DFT results

| Formula | Space group | Method | Remark | Total spin moment [μB per formula unit] |
|---|---|---|---|---|
| MgPdF6 | P21/c | r2SCAN+rVV10 | - | 0.00 |
| trigonal SeTeTi | P3m1 | r2SCAN+rVV10 | - | 0.00 |
| tetragonal Ge2N4NaY | I-4 | DFT-LDA | - | 0.00 |
| cubic Ca3Ir4Si4 | I-43m | DFT (r2SCAN) | - | 0.00 |
| monoclinic NaSbSe2 | Cc | r2SCAN+rVV10 | - | 0.00 |
| tetragonal FeHfPd6 | P4/mmm | vdW-DF-cx | - | 4.33 |
| LaYMgO4 | P212121 | DFT (r2SCAN) | - | 0.00 |
| AuHfTiO5 | Cmm2 | r2SCAN+U | - | 0.00 |
| orthorhombic GeLiS4Sc | Cmcm | r2SCAN+rVV10 | - | 0.00 |
| monoclinic Cl5Cu2Ru | Cm | revTPSS | the magnetic order is undecided | 0.94 |
| hexagonal barium oxychloride (Ba4OCl6) | P6_3mc | hybrid DFT (HSE06) | - | 0.00 |
| cubic niobium iron antimonide (NbFeSb) | F-43m | DFT (r2SCAN) | - | 0.00 |
| trigonal Cd2I2Se | P-3m1 | r2SCAN+D4 | - | 0.00 |
| tetragonal Ge3Ni2Y | I4/mmm | DFT (r2SCAN) | - | 0.00 |
| cubic Co8MnS8 | Fm-3m | DFT (r2SCAN) | - | 2.00 |
| tetragonal Ba2MnO2P2Zn2 | I4/mmm | DFT (r2SCAN) | other calculations of this phase find no net moment | 4.84 |
| trigonal Co4Cu3IrNi4 | P-3m1 | DFT (r2SCAN) | the magnetic order is undecided | 10.73 |
| monoclinic CrFe3O16V4 | C2 | PBE+U | other calculations of this phase find no net moment | 1.99 |
| BiAsO3 | R3c | PBE0 | - | 0.00 |
| Sr2NiTaO6 | I4/m | DFT (r2SCAN) | the magnetic order is undecided | 1.0 |
| FeIr | P4/mmm | DFT (PBE) | - | 0.00 |
| cubic GeO12Rb2W3 | P4_332 | DFT (r2SCAN) | - | 0.00 |
| tetragonal AgInTiZn | P4mm | DFT (r2SCAN) | - | 0.00 |
| trigonal Co3VZn2 | P-3m1 | DFT (r2SCAN) | - | 0.00 |
| monoclinic Cl11CoNaZr2 | C2/m | DFT (PBE) | another spin order may be lower | 3.0 |
| SnNb2O5 | Pmmm | r2SCAN+rVV10 | - | 0.00 |
| cubic zirconium monogermanide (ZrGe) | Fm-3m | DFT (PBEsol) | - | 0.00 |
| tetragonal BiLaO8V2 | I-4m2 | r2SCAN+rVV10 | - | 0.00 |
| tetragonal Cd2GeN4Sn | I-4 | DFT (r2SCAN) | - | 0.00 |
| tetragonal BrILi2 | I-42d | DFT (r2SCAN) | - | 0.00 |
| tetragonal BaSbTl2 | P4/mmm | DFT (PBEsol) | - | 0.00 |
| monoclinic Pd5Sb3 | C2/c | DFT (r2SCAN) | - | 0.00 |